Computed values

Q: What does r²SCAN+rVV10 give for Au3Sb4Sm3 (I-43d)?
A: The shear modulus is 46.2 GPa, the E-modulus is 118 GPa, the Poisson's ratio ν is 0.28, the crystallographic density Dx is 10.3 g cm⁻³, the hydrostatic bulk modulus is 89.4 GPa and the universal anisotropy factor AU is 0.01.

Q: What does r2SCAN give for Al3AuLa (I4mm)?
A: The shear modulus is 53.7 GPa, the E-modulus is 135 GPa, the Poisson's ratio ν is 0.26, the crystallographic density Dx is 6.64 g cm⁻³, the hydrostatic bulk modulus is 91.7 GPa and the universal anisotropy factor AU is 0.19.

Q: What does r2SCAN give for Ga4Ge19Rb4 (P-43n)?
A: The shear modulus is 46 GPa and the E-modulus is 109 GPa.

Task: estimate the r2SCAN result for nitratine (sodium nitrate) (R-3c).
Answer: shear modulus 15.7 GPa, E-modulus 40.6 GPa, Poisson's ratio ν 0.29, crystallographic density Dx 2.32 g cm⁻³, hydrostatic bulk modulus 30.7 GPa and universal anisotropy factor AU 2.4
In the lab, it shows a shear modulus of 12 GPa (nitratine, single crystal, 298 K, isotropic average), a density of 2.261 g/cm³ (soda-niter) and a bulk modulus of 26.2 GPa.

Q: What does r2SCAN give for InS6Ta3 (P6_3/mcm)?
A: The shear modulus is 27.0 GPa, the E-modulus is 64.8 GPa, the Poisson's ratio ν is 0.20, the crystallographic density Dx is 6.15 g cm⁻³, the hydrostatic bulk modulus is 22.3 GPa and the universal anisotropy factor AU is 6.5.

Q: What does r2SCAN give for ordered Mg0.2Zn0.8O (P3m1)?
A: The shear modulus is 44 GPa and the E-modulus is 119 GPa.

Q: What does r2SCAN give for CdCu2GeS2Se2 (C2)?
A: The shear modulus is 27 GPa and the E-modulus is 72 GPa.

Task: estimate the r2SCAN result for AlCu6Mn (P-6m2).
Answer: shear modulus 50.3 GPa, E-modulus 135 GPa, Poisson's ratio ν 0.34, crystallographic density Dx 7.88 g cm⁻³, hydrostatic bulk modulus 145 GPa and universal anisotropy factor AU 0.61

Task: estimate the r2SCAN result for AlFe4Si3Y2 (Amm2).
Answer: shear modulus 53 GPa and E-modulus 137 GPa

Task: estimate the r2SCAN result for CaRhSr3 (C2/m).
Answer: shear modulus 12.3 GPa, E-modulus 30.6 GPa, Poisson's ratio ν 0.25, crystallographic density Dx 3.36 g cm⁻³, hydrostatic bulk modulus 19.7 GPa and universal anisotropy factor AU 0.18

Task: estimate the r2SCAN result for Sc4CoAl (F-43m).
Answer: shear modulus 31.2 GPa, E-modulus 82.4 GPa, Poisson's ratio ν 0.32, crystallographic density Dx 3.69 g cm⁻³ and hydrostatic bulk modulus 77.3 GPa

Q: What does r²SCAN+U give for Mn3V2Si3O12 (Ia-3d)?
A: The shear modulus is 63 GPa and the E-modulus is 167 GPa.

Q: What does r²SCAN+rVV10 give for InSTb3 (Pnma)?
A: The shear modulus is 40 GPa and the E-modulus is 101 GPa.

Task: estimate the r2SCAN result for Ag8Al4Sc (I4/mmm).
Answer: shear modulus 38.1 GPa, E-modulus 102 GPa, Poisson's ratio ν 0.33, crystallographic density Dx 7.54 g cm⁻³, hydrostatic bulk modulus 102 GPa and universal anisotropy factor AU 0.72

Q: What does r2SCAN give for Ca3RhSi3 (Cmcm)?
A: The shear modulus is 46.7 GPa, the E-modulus is 116 GPa, the Poisson's ratio ν is 0.24, the crystallographic density Dx is 3.47 g cm⁻³, the hydrostatic bulk modulus is 73.5 GPa and the universal anisotropy factor AU is 0.37.

Task: estimate the r²SCAN+rVV10 result for ordered WSe0.5S1.5 (Pm).
Answer: shear modulus 40.2 GPa, E-modulus 97.6 GPa, Poisson's ratio ν 0.21, crystallographic density Dx 8.01 g cm⁻³, hydrostatic bulk modulus 37.9 GPa and universal anisotropy factor AU 6.5

Task: estimate the r2SCAN result for Au2Ca2Pb (P4/mbm).
Answer: shear modulus 22 GPa and E-modulus 59 GPa

Task: estimate the r2SCAN result for Ga3MgRh4Sr2 (P-4m2).
Answer: shear modulus 36.5 GPa, E-modulus 97.2 GPa, Poisson's ratio ν 0.33, crystallographic density Dx 7.07 g cm⁻³, hydrostatic bulk modulus 97.1 GPa and universal anisotropy factor AU 0.18

Q: What does PBEsol give for CoRu2 (P-3m1)?
A: The shear modulus is 166 GPa and the E-modulus is 420 GPa.

Task: estimate the r2SCAN result for O6PbY2Zr (R3).
Answer: shear modulus 51 GPa and E-modulus 136 GPa

Task: estimate the r2SCAN result for MoMn4Zn (F-43m).
Answer: shear modulus 83.4 GPa, E-modulus 204 GPa, Poisson's ratio ν 0.22, crystallographic density Dx 8.18 g cm⁻³, hydrostatic bulk modulus 123 GPa and universal anisotropy factor AU 0.07

Task: estimate the r2SCAN result for AgGaAl2 (R-3m).
Answer: shear modulus 32.1 GPa, E-modulus 85.8 GPa, Poisson's ratio ν 0.34, crystallographic density Dx 5.80 g cm⁻³, hydrostatic bulk modulus 84.2 GPa and universal anisotropy factor AU 1.8

Q: What does PBEsol give for B8Hf2Ti3Zn (R-3m)?
A: The shear modulus is 172 GPa and the E-modulus is 402 GPa.

Q: What does r2SCAN give for Al3Hf5N (P6_3/mcm)?
A: The shear modulus is 91 GPa and the E-modulus is 224 GPa.